With r²SCAN, we obtain for hexagonal Ta3C2P in #194 a volume of the conventional unit cell of 150.7 Å³, a number of atoms in the cell of 12 and a volume per atom of 12.55 Å³.
With PBEsol, we obtain for cubic SnRu in #221 a unit cell volume of 32.64 Å³ and a number of atoms in the cell of 2.
Calculations on hexagonal NiCaPH in #186 with PBEsol yield a volume of the unit cell (8 atoms) of 115.9 Å³ and a volume per atom of 14.48 Å³.
With r²SCAN, we obtain for orthorhombic Ga6NiCo7Hf2 in #42 a volume of the unit cell of 796.5 Å³, a number of formula units Z of 4 and a volume per atom of 12.45 Å³.
Calculations on monoclinic TaHf5Rb2N9 in #8 with r²SCAN yield a cell volume (34 atoms) of 514.4 Å³.
With r²SCAN, we obtain for HgZn3Se4 in P-43m a unit cell volume of 194.3 Å³ and a number of formula units Z of 1.
Calculations on monoclinic Pb3Si2Ge in #8 with HISS yield a unit cell volume of 351.1 Å³ and a number of formula units Z of 2.
With PET-OMat-S (machine-learned potential), we obtain for Cd2Zn2S3Se in P3m1 a unit cell volume of 191.7 Å³ and a number of atoms in the cell of 8.